{"formula": "RhCo₂CuTe₆", "sg": "No. 162", "xc": "r²SCAN+rVV10", "magnetic moment per formula unit [μB]": 0.00}
{"formula": "EuAl2Sb4", "sg": "Pnma", "xc": "PBE+U", "remark": "another spin order may be lower", "magnetic moment per formula unit [μB]": 7.0}
{"formula": "Ga₃InS₄", "sg": "No. 156", "xc": "r²SCAN+rVV10", "magnetic moment per formula unit [μB]": 0.00}
{"formula": "NpPb₂K₃Te₆", "sg": "No. 12", "xc": "r²SCAN+rVV10", "magnetic moment per formula unit [μB]": 0.00}
{"formula": "SbO₅As", "sg": "No. 62", "xc": "r²SCAN+rVV10", "magnetic moment per formula unit [μB]": 0.00}
{"formula": "GaTe", "sg": "No. 160", "xc": "vdW-DF3-opt2", "magnetic moment per formula unit [μB]": 0.00}
{"formula": "La4Ni3Sb8", "sg": "I-42m", "xc": "r²SCAN+rVV10", "magnetic moment per formula unit [μB]": 0.00}
{"formula": "LaPtAg", "sg": "Pnma", "xc": "r2SCAN", "magnetic moment per formula unit [μB]": 0.00}
{"formula": "Na₂Si₃O₇", "sg": "No. 15", "xc": "r2SCAN", "magnetic moment per formula unit [μB]": 0.00}
{"formula": "SnAu₂SrS₄", "sg": "No. 23", "xc": "r2SCAN", "magnetic moment per formula unit [μB]": 0.00}
{"formula": "AlCe₃", "sg": "No. 221", "xc": "r2SCAN", "magnetic moment per formula unit [μB]": 3.8}
{"formula": "CuTiSc", "sg": "No. 65", "xc": "optB88-vdW", "remark": "doubtful", "magnetic moment per formula unit [μB]": 0.00}
{"formula": "Ba6Re2N6O", "sg": "R-3", "xc": "HSE06", "magnetic moment per formula unit [μB]": 0.01}
{"formula": "CoFe₂Ir₆Zr₃", "sg": "No. 12", "xc": "BEEF-vdW", "remark": "another spin order may be lower", "magnetic moment per formula unit [μB]": 4.20}
{"formula": "Cu₃K₂As₄O₁₂", "sg": "No. 12", "xc": "r2SCAN", "magnetic moment per formula unit [μB]": 0.00}
{"formula": "BiRhRuO6", "sg": "P312", "xc": "r2SCAN", "magnetic moment per formula unit [μB]": 2.00}
{"formula": "RhFe₇Re₄Si₄", "sg": "No. 215", "xc": "r2SCAN", "remark": "another spin order may be lower", "magnetic moment per formula unit [μB]": 12.23}
{"formula": "MnPd5", "sg": "P-62m", "xc": "r2SCAN", "magnetic moment per formula unit [μB]": 5.59}
{"formula": "CoRuSi2", "sg": "P21", "xc": "r2SCAN", "remark": "the magnetic order is undecided", "magnetic moment per formula unit [μB]": 0.00}
{"formula": "InFeY₂", "sg": "No. 185", "xc": "PBE", "remark": "another spin order may be lower", "magnetic moment per formula unit [μB]": 1.01}
{"formula": "LaScS3", "sg": "Pnma", "xc": "r2SCAN", "magnetic moment per formula unit [μB]": 0.00}
{"formula": "PbTl₄Se₃", "sg": "No. 130", "xc": "r²SCAN+rVV10", "magnetic moment per formula unit [μB]": 0.00}
{"formula": "CuGeSiAs₃", "sg": "No. 8", "xc": "HSE06", "magnetic moment per formula unit [μB]": 0.00}
{"formula": "LiBO₂", "sg": "No. 5", "xc": "r2SCAN", "magnetic moment per formula unit [μB]": 0.00}